Computed values

| Formula | Symmetry | Method | Result |
|---|---|---|---|
| ScPt2In | I-4m2 | HSE06 | unit cell volume 138.8 Å³; number of atoms in the cell 8 |
| ZnHg<sub>3</sub>Te<sub>4</sub> | R3m | optB88-vdW | unit cell volume (hexagonal axes) 855.9 Å³; number of formula units Z 3 |
| SbAtBr<sub>2</sub> | C2/m | r2SCAN+rVV10 | unit cell volume 598.9 Å³; number of atoms in the cell 16 |
| ThMgRh<sub>2</sub> | Fm-3m | r2SCAN+rVV10 | unit cell volume 303.5 Å³; number of atoms in the cell 16 |
| BaSr2Zr3O9 | P4/mmm | PBEsol | unit cell volume 214.8 Å³; number of formula units Z 1 |
| TiNb<sub>2</sub>Ge | Cmcm | r2SCAN | unit cell volume (16 atoms) 276.5 Å³ |
| GdYC<sub>4</sub> | Cmmm | MACE-MPA-0 (machine-learned potential) | unit cell volume 171.0 Å³; number of atoms in the cell 12 |
| Ta<sub>2</sub>V<sub>2</sub>GeSi<sub>7</sub> | Imm2 | PET-OMat-S (machine-learned potential) | unit cell volume 340.2 Å³; number of formula units Z 2 |
| UPtGe | Pnma | r2SCAN | unit cell volume (12 atoms) 241.1 Å³ |
| RuTaO<sub>4</sub> | Cmmm | r2SCAN | unit cell volume 135.6 Å³; number of formula units Z 2; volume per atom 11.30 Å³ |
| TiWN2 | Imm2 | MACE-MPA-0 (machine-learned potential) | unit cell volume 77.68 Å³; number of atoms in the cell 8 |
| WMo<sub>2</sub>N<sub>3</sub> | P-3m1 | PET-MAD-S 1.6 (machine-learned potential) | unit cell volume (Z = 2) 119.8 Å³; volume per atom 9.986 Å³ |
| GaAl<sub>2</sub>As<sub>3</sub> | Pmn2<sub>1</sub> | r2SCAN | unit cell volume 274.1 Å³; number of formula units Z 2; volume per atom 22.84 Å³ |
| Tl2MnGeTe4 | I-42m | PBEsol | unit cell volume 469.8 Å³; number of atoms in the cell 16; volume per atom 29.36 Å³ |
| MgFeGaO<sub>4</sub> | Imma | r2SCAN+U | unit cell volume 297.1 Å³; number of atoms in the cell 28; volume per atom 10.61 Å³ |
| (NH<sub>4</sub>)<sub>2</sub>Si(NH<sub>3</sub>)S<sub>3</sub>·2NH<sub>3</sub> | P-1 | r2SCAN+rVV10 | unit cell volume (52 atoms) 513.2 Å³; volume per atom 9.870 Å³ |